- CrFeCa2O5 (Pmc21): r2SCAN+U decomposition energy (negative if stable) 35 meV per atom
- AlNi6Mn (P4/mmm): r2SCAN decomposition energy (negative if stable) 11 meV per atom, D(EF) 0.53 per eV per atom
- Sc3BiSe6 (C2/m): HSE06 (remark: with spin-orbit coupling) decomposition energy (negative if stable) 33 meV per atom
- Ir2FeMn3 (Amm2): r2SCAN decomposition energy (negative if stable) 59 meV per atom, D(EF) 0.52 per eV per atom
- Ti7Be4PbSr6BaO26 (Cm): r2SCAN decomposition energy (negative if stable) 48 meV per atom
- WO3 (I-42d): r2SCAN+U decomposition energy (negative if stable) 25 meV per atom
- SnCdCu2Te4 (I-42m): HSE06+D3 decomposition energy (negative if stable) -1 meV per atom
- Li5Hf13N16 (P2/m): r2SCAN decomposition energy (negative if stable) 39 meV per atom, cohesive energy of the solid 6.63 eV/atom, D(EF) 0.20 per eV per atom
- RuW2Si3 (P21): r2SCAN decomposition energy (negative if stable) 63 meV per atom, cohesive energy of the solid 6.35 eV/atom, D(EF) 0.41 per eV per atom
- FeBi2O6 (P312): r2SCAN+U (remark: with spin-orbit coupling) decomposition energy (negative if stable) 84 meV per atom
- CoSrSiH (P4/nmm): r2SCAN decomposition energy (negative if stable) 38 meV per atom, D(EF) 0.28 per eV per atom
- RuFeNiMgO6 (R3): r2SCAN decomposition energy (negative if stable) 23 meV per atom